First-principles data

We ran PBEsol on YTiPO (P4/nmm) and found that its unit cell volume (8 atoms) is 129.4 Å³.

We ran PBE+D3(BJ) on HfSSe (C2/m) (remark: doubtful: it relaxed to a cell whose proportions differ from the given one's by over 8%) and found that its unit cell volume is 275.2 Å³ and its number of atoms in the cell is 12.